With r²SCAN+rVV10, we obtain for orthorhombic Se₃Sn₂ in Pnma, No. 62 a calculated E_gap of 0.7 eV.